Calculated properties

Crystal & Space group & Functional & Remark & K_0 [GPa] \\
\hline
Mn2Co4In5Ga & I4/mmm & GGA-PBEsol & - & 127 \\
Al3Ga3P4As2 & Pmm2, no. 25 & GGA-PBEsol & - & 81 \\
Y8P3Se4S & R-3m & r²SCAN & - & 85 \\
Zn4SSe2Te & Amm2 & Stillinger-Weber (force field) & - & 80 \\
MnFe4Pt3 & Pmm2 & MACE-MPA-0 (machine-learned potential) & not the ground state & 173 \\
CaBa2O3 & P-3m1, no. 164 & r²SCAN & - & 84 \\
AgAlS2 & P42/m & WC & doubtful: it relaxed to a cell whose proportions differ from the given one's by over 8% & 18 \\
Cu3BS4 & I-42m & r²SCAN & - & 103 \\
K3BP2 & C2/c, no. 15 & r²SCAN & - & 20 \\
MgP8N14 & Cmcm, no. 63 & r²SCAN & - & 124 \\
AuMnSc2C & P4/mmm, no. 123 & PET-OMat-S (machine-learned potential) & not the ground state & 118 \\
TiZrAs2 & R3m, no. 160 & PET-OMat-S (machine-learned potential) & - & 117 \\